Computed values

Sb4 Si1 Te7 (P-3m1) / r2SCAN with spin–orbit coupling (remark: The undoped crystal's own electrons and holes change the coefficient by 10 μV/K or more up to 10¹⁸ per cm³ at 300 K, up to 10¹⁹ at 600 K and up to 10²⁰ at 900 K, and the second set's often at heavier doping and lower temperature too. Those values hang on the gap, and on giving electrons and holes the same relaxation time. r2SCAN usually makes a gap too narrow. HSE06 gives these bands a gap of 0.08 eV) / number density of carriers of each sign without doping at room temperature: 1.2e+18 cm^-3 / number density of carriers of each sign without doping at 600 K: 1.1e+19 cm^-3 / number density of carriers of each sign without doping at 900 K: 3.6e+19 cm^-3
intermetallic HfNi₇ (P-6m2) / DFT (PBEsol) / average volume per atom: 11 A^3/atom
Al2 Ca1 F2 O8 Sr5 (Fmm2), vacant F site, growth conditions giving the lowest defect formation energy / r2SCAN with HSE06 band edges / defect formation energy at the valence band maximum (q = +1): -2.64 eV / defect formation energy at the valence band maximum (q = 0): 0.86 eV / defect formation energy at the valence band maximum (q = -1): 5.67 eV
F-43m ScPtSb(110) on F-43m InAs(110) / r2SCAN+rVV10 / work of interfacial separation: 1.69 J m-2 / closest atomic contact across the interface: 2.59 Å / interfacial dipole energy: 0.0392 eV
intermetallic CsRbAu₂ (Fm-3m) / hybrid DFT (HSE06) / calculated band-gap energy: 0.8 eV
intermetallic Zr₂Ni₂Ga (Immm) / DFT (r2SCAN) / unsigned quadrupole coupling constant (QCC) of Ni: 13.8 MHz / highest ν_NQR(Ni): 7.41 MHz / electric field gradient V_zz at Ga: 4.00 ×10²¹ V/m² / EFG asymmetry parameter η at the Ga site: 0.90 / unsigned quadrupole coupling constant (QCC) of Ga: 16.5 MHz / highest ν_NQR(Ga): 9.30 MHz
intermetallic Sc₂PtIn (P4/mmm) / DFT (r2SCAN) / average QTAIM atomic volume of Sc: 11.6 Å^3 / average QTAIM atomic volume of Pt: 27.4 Å^3 / average QTAIM atomic volume of In: 30.1 Å^3
potassium beryllium arsenide (K₄BeAs₂) (R-3m) / r2SCAN and r2SCAN+rVV10 / optical dielectric constant: 4.20 / ionic dielectric constant: 3.38 / RI: 2.05 / birefringence magnitude: 0.215 / normal-incidence reflectivity from ε_∞: 0.118 / optical polarizability: 29.0 Å³ per formula unit